First-principles data

* Pt₂TiHg (space group Fm-3m, #225): r2SCAN volume of the conventional unit cell 265.3 Å³, number of atoms in the cell 16
* InGa2AlAsSb3 (space group Cm): PBEsol unit cell volume 456.2 Å³, number of atoms in the cell 16
* TlMgAlCl6 (space group P312): PBEsol unit cell volume (Z = 1) 240.0 Å³
* Ni₄PtFe (space group P2/m, #10): PET-OMat-S (machine-learned potential) unit cell volume (Z = 1) 70.96 Å³, volume per atom 11.83 Å³
* NaAuC₂N₂ (space group R-3m, #166): r2SCANh volume of the unit cell (hexagonal axes, 18 atoms) 304.2 Å³, volume per atom 16.90 Å³
* GaCuGe (space group F-43m, #216): LDA cell volume V 188.3 Å³, number of atoms in the cell 12, volume per atom 15.69 Å³
* Ir₃ZrB₄ (space group P6₃/m, #176): PBE cell volume V (Z = 2) 177.4 Å³
* strontium titanium oxide (space group R3m, #160): PBE unit cell volume (hexagonal axes, Z = 3) 184.6 Å³
* TcFe₃O₈ (space group C2, #5): r2SCAN volume of the unit cell 255.1 Å³, number of formula units Z 2
* Hf₃N (space group P6₃22, #182): HSE06 cell volume 139.8 Å³, number of atoms in the cell 8
* PdLi₂ (space group P6₃/mmc, #194): r2SCAN conventional cell volume 83.04 Å³, number of formula units Z 2
* Ba₂K₁₄O₉ (space group P-3, #147): r2SCAN unit cell volume 578.2 Å³, number of formula units Z 1, volume per atom 23.13 Å³